largely disordered Ti3Sc on amorphous HfO2 with 4.5 O/nm² between them
functional: r2SCAN with HSE06 band edges
remark: a learned potential made the glass; doubtful
hole barrier: 4.578 eV

amorphous Zn0.7Sc0.3O1.15/4H-SiC
functional: r2SCAN with hybrid band edges
remark: a learned potential made the glass
hole barrier: 1.868 eV